{"compound": "cubic MgNbOsGa", "space_group": "F4̄3m", "method": "DFT (r2SCAN)", "electron DOS effective mass [m0]": 0.78, "N_c at 300 K [per cm³]": 1.7e+19, "E_CB2 − E_CB1 [eV]": 1.08, "hole effective mass m_p* [m0]": 0.51, "hole density-of-states effective mass [m0]": 2.1, "effective DOS N_v (T = 300 K) [per cm³]": 7.7e+19}
{"compound": "trigonal Ga₂TiF₆", "space_group": "P3̄m1", "method": "r2SCAN+U+rVV10", "electron DOS effective mass [m0]": 15, "N_c at 300 K [per cm³]": 1.5e+21, "E_CB2 − E_CB1 [eV]": 0.00, "hole effective mass m_p* [m0]": 0.38, "hole density-of-states effective mass [m0]": 0.61, "effective DOS N_v (T = 300 K) [per cm³]": 1.2e+19}
{"compound": "tetragonal NaTl₂PSe₄", "space_group": "I4̄2m", "method": "r2SCAN+rVV10", "electron DOS effective mass [m0]": 0.94, "N_c at 300 K [per cm³]": 2.3e+19, "E_CB2 − E_CB1 [eV]": 0.51, "hole effective mass m_p* [m0]": 0.73, "hole density-of-states effective mass [m0]": 1.2, "effective DOS N_v (T = 300 K) [per cm³]": 3.3e+19}
{"compound": "monoclinic cadmium sulfite", "space_group": "P2₁/c", "method": "DFT (r2SCAN)", "electron DOS effective mass [m0]": 1.4, "N_c at 300 K [per cm³]": 4.3e+19, "E_CB2 − E_CB1 [eV]": 0.68, "hole effective mass m_p* [m0]": 1.6, "hole density-of-states effective mass [m0]": 1.6, "effective DOS N_v (T = 300 K) [per cm³]": 4.9e+19}